Simulation summary

Within LAK, hexagonal Mg7In [P-6m2] is found to have a unit cell volume of 179.7 Å³ and a number of atoms in the cell of 8. tetragonal LiGdF4 [I41/a] was studied in DFT (PBE), where its unit cell volume equals 308.4 Å³, its number of atoms in the cell equals 24 and its volume per atom equals 12.85 Å³. monoclinic Rb3Pb2NpTe6 [C2/m] was studied in r2SCAN+rVV10, where its unit cell volume equals 926.9 Å³ and its number of atoms in the cell equals 24. Within SevenNet-0 (machine-learned potential), Ba2AsTaO6 [P4/mmm] is found to have a unit cell volume (10 atoms) of 144.8 Å³ and a volume per atom of 14.48 Å³.